CuGaS2–CuAlS2 alloy (39% CuAlS2) doped with Zn to 10^19 cm⁻³ and grown at 400 °C at anion share 1 and copper share 1
functional: VASP (PBEsol)
log₁₀(p/cm⁻³): 20.13
common logarithm of the compensating charge per cubic centimetre: 16.36
dopant supersaturation: -0.211 eV

(Mg, Te) co-doped GaP–47% InP (10^18.8 cm⁻³ Mg, 10^18.6 cm⁻³ Te) annealed at 600 °C after growth at 1000 °C in 10^−4 bar of hydrogen at anion share 0.68
functional: our DFT code (r2SCAN)
log₁₀(p/cm⁻³): 18.37
log₁₀ of the solubility C_sol in cm⁻³: 19.52
dopant supersaturation: -0.147 eV

GaAs–10% GaP solid solution with 10^16.91 cm⁻³ Be doping, grown at 670 °C (anion share 0.1)
functional: VASP (PBEsol with hybrid band edges)
log₁₀(p/cm⁻³): 16.89
common logarithm of the compensating charge per cubic centimetre: 12.05
log₁₀ of the solubility C_sol in cm⁻³: 19.01
dopant supersaturation: -0.785 eV

ZnTe–3% CdTe solid solution with 10^20 cm⁻³ As doping, grown at 1000 °C (anion share 0.25)
functional: VASP (PBEsol with hybrid band edges)
log₁₀(p/cm⁻³): 19.88
common logarithm of the compensating charge per cubic centimetre: 19.35
dopant supersaturation: 0.227 eV

InP grown in a hydrogen ambient (10^−1 bar, 1000 °C, anion share 0.33) with Zn at a doping level of 10^17.3 cm⁻³ and given a post-growth anneal at 475 °C
functional: HSE (33% exact exchange) defect energies in mass action
log₁₀(p/cm⁻³): 17.27
common logarithm of the compensating charge per cubic centimetre: 13.49
log₁₀ of the solubility C_sol in cm⁻³: 20.15
dopant supersaturation: -0.895 eV

cubic BN doped with beryllium to a concentration of 10^18.95 cm⁻³ and grown at 1700 °C and anion share 1
functional: our DFT code (r2SCAN)
log₁₀(p/cm⁻³): 18.27
acceptor energy level: 0.174 eV
log₁₀ of the solubility C_sol in cm⁻³: 19.79
dopant supersaturation: -0.662 eV

Si, doped with 10^20.33 cm⁻³ B, grown at 900 °C
functional: VASP (PBEsol with hybrid band edges)
log₁₀(p/cm⁻³): 20.33
acceptor energy level: 0.0274 eV
common logarithm of the compensating charge per cubic centimetre: 14.03
dopant supersaturation: 0.476 eV

CuGaSe2 (dopant: Be, doping density: 10^16/cm³, growth: 950 °C at anion share 1 and Cu share 0.83)
functional: VASP (PBEsol with hybrid band edges)
log₁₀(p/cm⁻³): 18.51
common logarithm of the compensating charge per cubic centimetre: 20.69
dopant supersaturation: -1.25 eV

CdTe–8% MgTe solid solution with 10^17 cm⁻³ Li doping, grown at 1000 °C (anion share 0.65)
functional: VASP (PBEsol)
log₁₀(p/cm⁻³): 17.96
acceptor energy level: 0.0624 eV
log₁₀ of the solubility C_sol in cm⁻³: 21.42
dopant supersaturation: -1.10 eV

ZnTe, doped with 10^17.65 cm⁻³ Li, grown at 600 °C with anion share 1
functional: HSE (33% exact exchange) defect energies with mass action
log₁₀(p/cm⁻³): 17.56
log₁₀ of the solubility C_sol in cm⁻³: 19.30
dopant supersaturation: -0.467 eV

10^18.92 cm⁻³ Cd-doped GaSb from growth at 400 °C and anion share 0.5
functional: VASP (PBEsol with hybrid band edges)
log₁₀(p/cm⁻³): 18.92
common logarithm of the compensating charge per cubic centimetre: 13.43
dopant supersaturation: -0.0644 eV

boron-doped diamond (C) with [B] = 10^19.5 cm⁻³ grown at 1700 °C
functional: HSE (25% exact exchange, 33% in cubic BN) defect energies in mass action
log₁₀(p/cm⁻³): 17.87
log₁₀ of the solubility C_sol in cm⁻³: 19.82
dopant supersaturation: -0.231 eV

solid solution of 50 mol% GaSb in GaAs, Zn-doped at a level of 10^18.17 cm⁻³, grown under hydrogen (10^−1 bar, 430 °C, anion share 0.6) and thermally annealed at 400 °C
functional: VASP (PBEsol with hybrid band edges)
log₁₀(p/cm⁻³): 18.17
acceptor energy level: 0.0165 eV
common logarithm of the compensating charge per cubic centimetre: 12.17
dopant supersaturation: -0.440 eV

SnS, doped with 10^18.8 cm⁻³ Tl, grown at 350 °C with anion share 1
functional: HSE (33% exact exchange) defect energies in mass action
log₁₀(p/cm⁻³): 18.82
common logarithm of the compensating charge per cubic centimetre: 13.67
log₁₀ of the solubility C_sol in cm⁻³: 19.17
dopant supersaturation: -0.0918 eV

CdTe, doped with 10^20.7 cm⁻³ Li, grown at 1000 °C with anion share 1
functional: HSE (33% exact exchange) defect energies in mass action
log₁₀(p/cm⁻³): 19.25
common logarithm of the compensating charge per cubic centimetre: 20.08
log₁₀ of the solubility C_sol in cm⁻³: 21.22
dopant supersaturation: -0.0829 eV

Si, doped with 10^20.25 cm⁻³ Ga, grown at 1200 °C with 10^0 bar of hydrogen, annealed at 725 °C
functional: HSE (25% exact exchange in Si, 33% in Ge) defect energies in mass action
log₁₀(p/cm⁻³): 20.25
dopant supersaturation: 0.115 eV

AlSb with 28% GaSb, doped with 10^19.35 cm⁻³ Zn, grown at 700 °C with anion share 0.7 and 10^−1 bar of hydrogen, annealed at 450 °C
functional: our DFT code (r2SCAN)
log₁₀(p/cm⁻³): 19.35
common logarithm of the compensating charge per cubic centimetre: 14.28
dopant supersaturation: -0.627 eV

4H-SiC, doped with 10^20.25 cm⁻³ Al and 10^19 cm⁻³ N, grown at 1900 °C with anion share 1
functional: VASP (PBEsol with hybrid band edges)
log₁₀(p/cm⁻³): 17.37
acceptor energy level: 0.354 eV
common logarithm of the compensating charge per cubic centimetre: 18.69
dopant supersaturation: 0.184 eV

10^18.5 cm⁻³ Zn-doped AlSb from growth at 900 °C and anion share 0.67
functional: VASP (PBEsol)
log₁₀(p/cm⁻³): 18.50
acceptor energy level: 0.0303 eV
dopant supersaturation: -0.892 eV

GaP grown in a hydrogen ambient (10^−2 bar, 700 °C, anion share 0.2) with Be at a doping level of 10^17.05 cm⁻³ and given a post-growth anneal at 500 °C
functional: VASP (PBEsol with hybrid band edges)
log₁₀(p/cm⁻³): 17.03
common logarithm of the compensating charge per cubic centimetre: 12.04
dopant supersaturation: -0.646 eV

BAs with 10% BP, doped with 10^18.92 cm⁻³ Be, grown at 900 °C with anion share 0.5 and 10^−3 bar of hydrogen, annealed at 575 °C
functional: VASP (PBEsol with hybrid band edges)
log₁₀(p/cm⁻³): 18.92
common logarithm of the compensating charge per cubic centimetre: 12.03
dopant supersaturation: -0.100 eV

10^19.6 cm⁻³ Zn-doped GaSb from growth at 400 °C and anion share 0.6
functional: VASP (PBEsol with hybrid band edges)
log₁₀(p/cm⁻³): 19.60
common logarithm of the compensating charge per cubic centimetre: 14.18
log₁₀ of the solubility C_sol in cm⁻³: 20.01
dopant supersaturation: -0.159 eV

crystal of germanium grown at 900 °C with gallium impurities at a density of 10^17.5 cm⁻³
functional: VASP (PBEsol with hybrid band edges)
log₁₀(p/cm⁻³): 17.50
log₁₀ of the solubility C_sol in cm⁻³: 20.67
dopant supersaturation: -1.31 eV

10^18.25 cm⁻³ Na-doped SnSe from growth at 310 °C and anion share 1
functional: our DFT code (r2SCAN)
log₁₀(p/cm⁻³): 19.41
acceptor energy level: 0.00104 eV
dopant supersaturation: -0.288 eV